{"formula": "Sc5Ti3N8", "sg": "R-3m", "xc": "r2SCAN with the coupling to phonons", "Sommerfeld coefficient γ in r2SCAN, with any correction for spin-orbit coupling [mJ/(mol K²)]": 13.09}
{"formula": "monoclinic InPO4·2H2O (010) surface", "case": "outermost layer H (out of OH2), subsurface a half layer of O, OH (out of OH2) and PO", "xc": "r2SCAN", "calculated gap at face [eV]": 4.59}
{"formula": "B-type Tm2Si2O7", "xc": "r2SCAN", "elastic constant (C45) [GPa]": 13.4, "elastic constant (C46) [GPa]": 9.2, "elastic constant (C56) [GPa]": -6.5}
{"formula": "Y2ZnAl", "sg": "Fm-3m", "xc": "r2SCAN", "states at the Fermi level [per eV per atom]": 0.56}